crystal & space group & system & functional & result \\
\hline
barium silver scandium selenide BaAgScSe3 & P2_1/m, No. 11 & scandium on the barium site, in the growth that favours it most & r2SCAN+rVV10 with HSE06 band edges & defect formation energy at the valence band maximum (q = +1) 1.12 eV; defect formation energy at the valence band maximum (q = 0) 2.51 eV; defect formation energy at the valence band maximum (q = -1) 4.24 eV \\
barium lanthanum oxide Ba2LaO3 & Immm, No. 71 & - & r2SCAN & surface energy for the energetically favored orientation and termination 0.47 J m-2; work function Φ for the most stable facet and termination 2.68 eV \\